Computed values

[r²SCAN+rVV10] NaSn(C2O4)F·H2O (space group No. 2): 50 K vibrational entropy = 25 J/(mol K), 100 K vibrational entropy = 73 J/(mol K), 200 K vibrational entropy = 161 J/(mol K), 298 K vibrational entropy = 229 J/(mol K), 600 K vibrational entropy = 379 J/(mol K), 1000 K vibrational entropy = 508 J/(mol K)
[r2SCAN] MgNiSi (space group No. 62): energy above the convex hull = 0.0 meV atom⁻¹, cohesive energy = 4.11 eV atom⁻¹, electronic density of states at the Fermi level N(EF) = 0.36 per eV per atom, unenhanced Sommerfeld coefficient γ = 2.58 mJ/(mol K²), density = 4.37 g/cm3
[r2SCAN] BaRuZn3 (space group No. 221): energy above the convex hull = 27 meV atom⁻¹, cohesive energy = 2.72 eV atom⁻¹, electronic density of states at the Fermi level N(EF) = 0.35 per eV per atom, unenhanced Sommerfeld coefficient γ = 4.15 mJ/(mol K²), density = 6.27 g/cm3
[r2SCAN] CuAsO3 (space group R-3): energy above the convex hull = 141 meV atom⁻¹, cohesive energy = 4.01 eV atom⁻¹, electronic density of states at the Fermi level N(EF) = 0.09 per eV per atom, unenhanced Sommerfeld coefficient γ = 1.05 mJ/(mol K²), density = 5.89 g/cm3
[r²SCAN+U+rVV10] NaAg2CuCl5 (space group Cmc21): energy above the convex hull = 97 meV atom⁻¹, electronic density of states at the Fermi level N(EF) = 0.28 per eV per atom, unenhanced Sommerfeld coefficient γ = 5.94 mJ/(mol K²), density = 3.79 g/cm3
[r2SCAN] Ca3F7 (space group No. 12): 100 K vibrational entropy = 62 J/(mol K), 200 K vibrational entropy = 168 J/(mol K), 298 K vibrational entropy = 251 J/(mol K), 600 K vibrational entropy = 414 J/(mol K), 1000 K vibrational entropy = 539 J/(mol K)
[r2SCAN] Pd13In9 (space group No. 12): energy above the convex hull = 0.0 meV atom⁻¹, cohesive energy = 3.99 eV atom⁻¹, electronic density of states at the Fermi level N(EF) = 0.36 per eV per atom, unenhanced Sommerfeld coefficient γ = 18.5 mJ/(mol K²), density = 10.47 g/cm3
[PBEsol+DMFT] TiGeSe (space group No. 129): γ = 1.494 mJ/(mol K²)
[r2SCAN] Na2RhO3 (space group No. 12): energy above the convex hull = 0.0 meV atom⁻¹, cohesive energy = 4.09 eV atom⁻¹, electronic density of states at the Fermi level N(EF) = 0.14 per eV per atom, unenhanced Sommerfeld coefficient γ = 1.92 mJ/(mol K²), density = 4.93 g/cm3
[r2SCAN] Ca3BCNCl2 (space group Pnma): 50 K vibrational entropy = 12.0 J/(mol K), 100 K vibrational entropy = 51.2 J/(mol K), 200 K vibrational entropy = 130.4 J/(mol K), 298 K vibrational entropy = 191.2 J/(mol K), 600 K vibrational entropy = 312.8 J/(mol K), 1000 K vibrational entropy = 408.8 J/(mol K)
[PBEsol+DMFT] CoNi2In3 (space group No. 164): γ = 19.770 mJ/(mol K²)
[PET-OMAD-S (machine-learned potential)] hcp elemental barium (Ba) (space group No. 194), initial space group Cmcm: S at 298.15 K = 63.89 J/(mol K) [lab value: Ba (Im-3m): standard entropy 62.48 J/(mol K) (298 K)]